DFT results

| crystal | functional | unscreened plasma energy of free electrons [eV] | lowest plasmon [eV] | plasmonic quality −ε1/ε2 at 633 nm | sunlight absorbed by an opaque piece [%] | daylight through a 10 nm film [%] | mean interband ε2 from 800 to 2500 nm |
|---|---|---|---|---|---|---|---|
| L21 AgAuZn₂ | r2SCAN | 9.30 | 11.54 | 7.0 | 17 | 51 | 13 |